DFT results

Calculations on cubic GaCu2Ti (Fm-3m, #225) (using the TiCu2Al cell parameters) with PBEsol+SOC yield a density of states within about 0.2 eV of the Fermi energy of 0.418 states/eV per atom and a mean Fermi velocity ⟨vF⟩ of 4.954 10⁵ m/s.
Calculations on TaPd6Sb (P4/mmm) with DFT (r2SCAN) yield a phonon contribution to the basal-plane electrical resistivity at 300 K of 32.70 uOhm cm, a phonon-induced electrical resistivity in the c direction at 300 K of 41.53 uOhm cm, an EPC constant λ of 0.295 and an electronic mean free path at T = 300 K of 5.910 nm.
Calculations on C26H24Br2CuN4O8 (P-1) with r2SCAN+rVV10 yield an average Bader volume per N atom of 14.9 Å³, an average Bader volume per H atom of 4.7 Å³, an average Bader volume per Cu atom of 9.4 Å³, an average Bader volume per C atom of 9.8 Å³, an average Bader volume per O atom of 16.8 Å³ and an average Bader volume per Br atom of 38.9 Å³.
With DFT (r2SCAN), we obtain for monoclinic Sn4Cu2Ni (C2/m, #12) a ΔEf of -0.02 eV atom⁻¹.
Calculations on LiBaNpSe3 (Cmcm) with r2SCAN+rVV10 yield a formation energy relative to the convex hull of 0.0 meV atom⁻¹, an E_coh of 4.78 eV atom⁻¹, a volumetric mass density of 6.24 g cm⁻³ and a heat of formation with spin-orbit effects included of -1.927 eV atom⁻¹.
With hybrid DFT (HSE06), we obtain for Cs2Ac2PaSe6 (C2/m) a calculated band gap Eg of 2.34 eV.
With DFT (r2SCAN), we obtain for orthorhombic GaAgLa2S5 (Cmc2_1, #36) (T = 300 K) an a-axis lattice thermal conductivity of 1.4 W/(m·K), a κL along b of 0.73 W/(m·K) and a κph ∥ c of 0.80 W/(m·K).
With r2SCAN+rVV10, we obtain for trigonal Mg2AgRb3Cl8 (P-3m1, #164) an n-type DOS effective mass of 0.45 m₀, an effective density of states at the conduction band edge at 300 K of 7.7e+18 cm⁻³, a gap to the next-higher conduction band of 1.57 eV, a valence-band hole effective mass of 8.1 m₀, a mdh* of 20 m₀ and an effective density of states in the valence band at 300 K of 2.3e+21 cm⁻³.